Calculated properties

r²SCAN gives cubic Li2BeSi in F-43m a net magnetic moment of 0.00 μB per atom.

r2SCAN+U gives Rb3MnF6 in I41/a (remark: the magnetic order is undecided) a net magnetic moment of 0.40 μB per atom.

HSE06+D3 gives monoclinic RbMg2InCl6 in P21/m a net magnetic moment of 0.00 μB per atom.

r2SCAN+D4 gives AlSb2S2Br5 in P-1 a net magnetic moment of 0.00 μB per atom.

r²SCAN gives AcBiPo in I4/mmm a net magnetic moment of 0.00 μB per atom.

r²SCAN gives orthorhombic RbCu3Cl4 in I222 a net magnetic moment of 0.00 μB per atom.

vdW-DF-C09 predicts that a nanosheet of monoclinic FeVS2Te2 in Cm (layer count 1) has a net magnetic moment of 0.11 μB per atom.

r2SCAN+U gives CePt3Cr4O12 in Im-3 a net magnetic moment of 0.50 μB per atom.

r²SCAN predicts that tetragonal Tl2TeBr6 in I4/m has a net magnetic moment of 0.00 μB per atom.

r²SCAN predicts that trigonal Tl2CaO2 in P-3m1 has a net magnetic moment of 0.00 μB per atom.

r2SCAN+rVV10 predicts that triclinic K3SiCl6 in P-1 has a net magnetic moment of 0.00 μB per atom.

r2SCAN+rVV10 gives KSiB3 in Cm a net magnetic moment of 0.00 μB per atom.

r2SCAN+rVV10 gives olivine-type LiInSiO4 a net magnetic moment of 0.00 μB per atom.

r2SCAN+rVV10 predicts that monoclinic CaBiI in C2/m has a net magnetic moment of 0.00 μB per atom.

PBE0 gives InOOH-type scandium oxyhydroxide a net magnetic moment of 0.00 μB per atom.

r2SCAN+rVV10 gives Ag2GaSe2I in I-4m2 a net magnetic moment of 0.00 μB per atom.